Task: estimate the the RPA on the volume (on r2SCAN's orbitals) result for MgGaF5 (space group C2/c).
Answer: V<sub>RPA</sub> 11.79 Å3/atom

Q: What does the RPA on the volume (on r2SCAN's orbitals) give for cubic Cd<sub>3</sub>MgS<sub>4</sub> (space group No. 215)?
A: The V<sub>RPA</sub> is 24.27 Å3/atom.